First-principles data

When AcAg$_{2}$BS$_{4}$ in I222 (-1.2% uniaxial deformation along [100]) is calculated with r2SCAN, the maximum distance from Ag to its first-shell neighbors is 2.578 Å and the mean lateral strain ε$_{lat}$ is 0.441 %.